DFT results

## Ca₃Al₂Si₃O₁₂ in Ia-3d
r2SCAN+U, scaled to measurement results
r2SCAN+U-derived photon energy of Mn(II) emission: 2.11 eV

## SrSO4 in I41/amd
r2SCAN+U, scaled to measurement results
remark: relaxed in a mixed state, so perhaps too high
r2SCAN+U-derived photon energy of Mn(II) emission: 2.27 eV